Calculated properties

compound	space group	system	functional	result
ZrNi2Cu	I-4m2, No. 119	-	GGA-PBEsol	frequency of the lowest Γ-point optical mode (negative values denote imaginary frequencies) 150.8 cm-1; ρph(300 K) in the ab plane 6.539 μΩ·cm; ρc (phonon-limited, 300 K) 19.56 μΩ·cm; electron-phonon coupling strength λ 0.139; mean free path le of conduction electrons at 300 K 19.07 nm
Rb2(O2)F6	P1, No. 1	-	r2SCAN meta-GGA	energy above hull (E_hull) 27 meV/atom; cohesive energy Ec 2.47 eV atom⁻¹; ρ_calc 2.90 g/cm^3
FeSi4P4	P1	temperature: 900, carriers: holes, doping: 19	r2SCAN meta-GGA	input longitudinal modulus for the AMSET calculation 254 GPa
SnGe4Si7	P3m1, No. 156	-	HSE06 hybrid DFT	calculated minimum direct band gap 0.607 eV
AgCu2Al	I4/mmm, No. 139	-	EAM (force field)	stiffness matrix element C44 51.43 GPa; Poisson's ratio νH in the Hill approximation 0.370
CdCl2·2H2O	C2/m, No. 12	-	r2SCAN+rVV10	energy above hull (E_hull) 8 meV/atom; cohesive energy Ec 3.29 eV atom⁻¹; ρ_calc 2.98 g/cm^3
BaPbO2	P4/mmm, No. 123	on the lattice of BaCaO2	r2SCAN meta-GGA	stiffness matrix element C33 223.6 GPa; stiffness matrix element C44 32.16 GPa; Poisson's ratio νH in the Hill approximation 0.335; longitudinal wave velocity of the polycrystalline aggregate 4.549 km/s; transverse elastic wave velocity in the polycrystal 2.266 km/s; Debye characteristic temperature from elastic data 288.6 K
La3As2S(10-10) surface	P-3m1, No. 164	11.1 Å film	r2SCAN meta-GGA	density of states within about 0.2 eV of the Fermi energy 0.612 states/eV per atom